Computed values

rhombohedral CaAg [R-3m]; LDA; density of states within about 0.4 eV of the Fermi level: 0.653 states/eV per atom; shear modulus (Hill average): 24.34 GPa; Young's modulus (Hill average): 63.24 GPa; elastic constant C11: 88.84 GPa; elastic constant C12: 36.78 GPa; elastic constant C13: 31.65 GPa
C5Si7 [P3m1], at 6 GPa; GFN1-xTB (tight binding); density of states within about 0.4 eV of the Fermi level: 0.165 states/eV per atom
cubic BaLi [Pm-3m]; GGA-PBEsol; density of states within about 0.4 eV of the Fermi level: 1.164 states/eV per atom; shear modulus (Hill average): 7.18 GPa; Young's modulus (Hill average): 17.56 GPa; highest zone-centre vibration of the computed cell: 232.0 cm⁻¹; energy of mixing from Ba and Li in the Im-3m structure: 43.20 meV/atom; Poisson's ratio (Hill average): 0.223
tetragonal Pt5InP [P4/mmm], cadmium substitutional on indium, 1 in every 4 substituted; GGA-PBEsol; density of states within about 0.4 eV of the Fermi level: 0.255 states/eV per atom
WSTe [F-43m]; r²SCAN; density of states within about 0.4 eV of the Fermi level: 0.615 states/eV per atom
cubic Ag3Pb [Pm-3m]; GGA-PBEsol (remark: doubtful: the k-mesh, or the interpolation on it, may be too coarse); density of states within about 0.4 eV of the Fermi level: 0.293 states/eV per atom
MnCdAsI [P3m1]; GGA-PBE; density of states within about 0.4 eV of the Fermi level: 0.455 states/eV per atom; spin polarisation near the Fermi level: -18.54 %; largest spin moment on one atom: 3.921 μB
orthorhombic TaRe [Cmmm], neutral rhenium vacancy, 32-atom supercell; GGA-PBE; density of states within about 0.4 eV of the Fermi level: 0.536 states/eV per atom
hexagonal Li7Mg [P-6m2]; r²SCAN; density of states within about 0.4 eV of the Fermi level: 0.418 states/eV per atom
cubic CaCu3Os4O12 [Im-3]; GGA-PBE; density of states within about 0.4 eV of the Fermi level: 0.752 states/eV per atom; spin polarisation near the Fermi level: 3.80 %; largest spin moment on one atom: 0.547 μB
hexagonal Ta5MoN6 [P-6m2]; SCAN; density of states within about 0.4 eV of the Fermi level: 0.165 states/eV per atom
pyrite-type OsSe2; GGA-PBEsol (remark: doubtful); density of states within about 0.4 eV of the Fermi level: 0.084 states/eV per atom
orthorhombic Ti2NbVSi8 [Pmm2], germanium substitutional on silicon (site 1 of 8), with 6.25% germanium; RPBE; density of states within about 0.4 eV of the Fermi level: 0.442 states/eV per atom
Ti3P-type Nb3Si [P42/n]; r²SCAN; density of states within about 0.4 eV of the Fermi level: 0.653 states/eV per atom
trigonal Hf3NbFe8 [P3m1], under uniaxial strain of +1.6% in the [0001] direction, other dimensions fixed; LAK; density of states within about 0.4 eV of the Fermi level: 0.513 states/eV per atom; spin polarisation near the Fermi level: 18.53 %; largest spin moment on one atom: 2.683 μB
tetragonal NbV4Si3 [I4/mcm]; vdW-DF2; density of states within about 0.4 eV of the Fermi level: 0.851 states/eV per atom
tetragonal ordered Mo0.5W0.5Si2 [P4/mmm], (1,1) superlattice; GGA-PBE; density of states within about 0.4 eV of the Fermi level: 0.130 states/eV per atom
monoclinic ZrPdTe4 [C2/m]; GGA-PBE; density of states within about 0.4 eV of the Fermi level: 0.533 states/eV per atom
rock-salt HgTe [Fm-3m]; LDA; density of states within about 0.4 eV of the Fermi level: 0.512 states/eV per atom
LaY3Al8 [P-4m2], neutral La-on-Y antisite (next to 12 Al and 4 Y), 24-atom cell; GGA-PBEsol; density of states within about 0.4 eV of the Fermi level: 0.541 states/eV per atom
cubic PtBi2 [Pa-3], using the PtSb2 cell parameters; GGA-PBE; density of states within about 0.4 eV of the Fermi level: 0.236 states/eV per atom
L12 LaSn3 [Pm-3m]; GGA-PBEsol (remark: doubtful); density of states within about 0.4 eV of the Fermi level: 0.538 states/eV per atom
rock-salt TaC; WC (remark: doubtful); density of states within about 0.4 eV of the Fermi level: 0.303 states/eV per atom
rock-salt HfC [Fm-3m]; LDA; density of states within about 0.4 eV of the Fermi level: 0.145 states/eV per atom